Computed values

1. β-brass (CuZn), (111) biaxial strain, ε = +1%: SevenNet-0 (machine-learned potential) energy relative to the unstrained cell 1.265 meV/atom, mean in-plane stress, positive in tension 1.552 GPa
2. Li3Au (Fm-3m), uniaxial strain ∥ [001]: +3%: PET-OMAD-S (machine-learned potential) energy relative to the unstrained cell 0.277 meV/atom, uniaxial stress, positive in tension 0.165 GPa
3. HfW2TiO8 (Pm), -3% strain along the [010] axis, no transverse cell relaxation: PET-OMat-S (machine-learned potential) (remark: doubtful: it relaxed to a cell whose proportions differ from the given one's by over 8%) energy relative to the unstrained cell 13.63 meV/atom, uniaxial stress, positive in tension -12.22 GPa
4. A15 Nb3Sn, (001) biaxial strain, ε = +0.5%: PET-OMAD-S (machine-learned potential) energy relative to the unstrained cell 0.721 meV/atom, mean in-plane stress, positive in tension 1.260 GPa